DFT results

Task: estimate the r²SCAN+rVV10 result for Rb2KNpSe4 (P2/m).
Answer: energy separation to the next valence band of the same spin 0.02 eV

Task: estimate the r²SCAN result for SrAg(SO4)2 (No. 2).
Answer: energy separation to the next valence band of the same spin 0.04 eV

Q: What does r²SCAN give for LiCa2FeN2 (P42/mnm)?
A: The energy separation to the next valence band of the same spin is 0.00 eV.

Q: What does r²SCAN+U give for CoSnTeO6 (P-31c)?
A: The energy separation to the next valence band of the same spin is 0.04 eV.

Q: What does r²SCAN+U+rVV10 give for Rb2Mn2InCl7 (No. 139)?
A: The energy separation to the next valence band of the same spin is 0.00 eV.

Task: estimate the r²SCAN result for PaNpO4 (No. 166).
Answer: energy separation to the next valence band of the same spin 0.07 eV

Q: What does r²SCAN give for MnFe3S4 (No. 215)?
A: The energy separation to the next valence band of the same spin is 0.01 eV.

Q: What does r²SCAN give for NaAm(CO3)2 (No. 26)?
A: The energy separation to the next valence band of the same spin is 0.00 eV.

Task: estimate the r²SCAN result for BaTc(PO4)2 (No. 12).
Answer: energy separation to the next valence band of the same spin 0.20 eV

Q: What does r²SCAN+U give for Sr3CaV4O12 (No. 8)?
A: The energy separation to the next valence band of the same spin is 0.03 eV.

Task: estimate the r²SCAN+rVV10 result for C6H18Cl2N18NiO4 (No. 143).
Answer: energy separation to the next valence band of the same spin 0.00 eV and energy spacing ΔE between the α- and β-spin valence-band tops 0.10 eV

Q: What does r²SCAN give for AgCrSnS4 (No. 74)?
A: The energy separation to the next valence band of the same spin is 0.00 eV.

Task: estimate the r²SCAN result for Ga2CrNpO8 (No. 65).
Answer: energy separation to the next valence band of the same spin 0.28 eV

Q: What does r²SCAN+rVV10 give for FrFe2Te3 (Cmcm)?
A: The energy separation to the next valence band of the same spin is 0.00 eV.

Task: estimate the r²SCAN+U result for Ba2CeReO6 (No. 12).
Answer: energy separation to the next valence band of the same spin 0.47 eV

Task: estimate the r²SCAN+U result for Mg6ZnVO8 (No. 123).
Answer: energy separation to the next valence band of the same spin 0.08 eV

Q: What does r²SCAN+U give for Bi2FePdO6 (No. 14)?
A: The energy separation to the next valence band of the same spin is 0.33 eV.

Task: estimate the r²SCAN+U+rVV10 result for NH4Fe(SO4)2 (No. 146).
Answer: energy separation to the next valence band of the same spin 0.00 eV

Task: estimate the r²SCAN+U result for HgZnNi2F8 (No. 65).
Answer: energy separation to the next valence band of the same spin 0.00 eV

Q: What does r²SCAN+U give for Mn6O5F7 (No. 1)?
A: The energy separation to the next valence band of the same spin is 0.22 eV.

Task: estimate the r²SCAN+U+rVV10 result for Cs2InTiCl6 (No. 71).
Answer: energy separation to the next valence band of the same spin 0.00 eV

Q: What does r²SCAN+rVV10 give for K4NiAs2 (No. 166)?
A: The energy separation to the next valence band of the same spin is 0.14 eV.

Q: What does r²SCAN+U+rVV10 give for KCu2MnCl8 (No. 2)?
A: The energy separation to the next valence band of the same spin is 0.07 eV.

Task: estimate the r²SCAN+rVV10 result for CuC10N2H8Cl4 (No. 2).
Answer: energy separation to the next valence band of the same spin 0.17 eV

Q: What does r²SCAN give for SrTiH5 (No. 62)?
A: The energy separation to the next valence band of the same spin is 0.00 eV.

Q: What does r²SCAN+U give for CoO2 (C2/m)?
A: The energy separation to the next valence band of the same spin is 0.08 eV.

Task: estimate the r²SCAN+U result for Ni3Sb4O6F6 (No. 217).
Answer: energy separation to the next valence band of the same spin 0.00 eV

Q: What does r²SCAN+U give for Na2Fe3F8 (C2/m)?
A: The energy separation to the next valence band of the same spin is 0.11 eV and the energy spacing ΔE between the α- and β-spin valence-band tops is 1.58 eV.

Q: What does r²SCAN+rVV10 give for NpIBr6 (No. 12)?
A: The energy separation to the next valence band of the same spin is 0.00 eV.

Q: What does r²SCAN+U give for ZnMnSi4O10 (No. 130)?
A: The energy separation to the next valence band of the same spin is 0.00 eV.

Task: estimate the r²SCAN result for Li3Sr2IrO6 (No. 2).
Answer: energy separation to the next valence band of the same spin 0.26 eV

Q: What does r²SCAN+U+rVV10 give for CoFeBr6 (No. 12)?
A: The energy separation to the next valence band of the same spin is 0.09 eV.